Calculated properties

[r2SCAN] intermetallic LiPd₆Pt [Fm3̄m]: perceptual lightness L* = 87, a* value = 4, CIE b* = 3, C* value in CIELAB color space = 5
[r2SCAN] intermetallic Au₄ZnGa₂ [R3̄m]: perceptual lightness L* = 86, a* value = 3, CIE b* = -2, C* value in CIELAB color space = 3
[r2SCAN] CaNi2Cu [R3m]: perceptual lightness L* = 79, a* value = 0.00, CIE b* = 0.00, C* value in CIELAB color space = 1
[r2SCAN] hafnium indium nitride Hf₂InN [P6₃/mmc]: perceptual lightness L* = 78, a* value = -3, CIE b* = -3, C* value in CIELAB color space = 4
[r2SCAN] intermetallic Mg₅ZnSn [P4/mmm]: perceptual lightness L* = 88, a* value = 0.00, CIE b* = -3, C* value in CIELAB color space = 3
[r2SCAN] V2MoSn [P4/mmm]: perceptual lightness L* = 80, a* value = -1, CIE b* = 2, C* value in CIELAB color space = 2
[r2SCAN] strontium calcium lanthanum sulfide SrCa₂LaS₄ [P2/m]: perceptual lightness L* = 33, a* value = 0.00, CIE b* = -12, C* value in CIELAB color space = 12
[r2SCAN] yttrium scandium selenide YSc₂Se₄ [P2/m]: perceptual lightness L* = 53, a* value = -4, CIE b* = -13, C* value in CIELAB color space = 14
[r2SCAN] scandium copper germanide ScCuGe [P6̄2m]: perceptual lightness L* = 75, a* value = 0.00, CIE b* = 2, C* value in CIELAB color space = 2
[r2SCAN] intermetallic HoPt₃ [Pm3̄m]: perceptual lightness L* = 79, a* value = -5, CIE b* = -9, C* value in CIELAB color space = 10
[r2SCAN] Li5Ni3N3 [P-62m]: perceptual lightness L* = 73, a* value = 1, CIE b* = 1, C* value in CIELAB color space = 1
[r2SCAN] scandium nickel germanide ScNi₃Ge₂ [P6₃/mmc]: perceptual lightness L* = 75, a* value = 4, CIE b* = 2, C* value in CIELAB color space = 4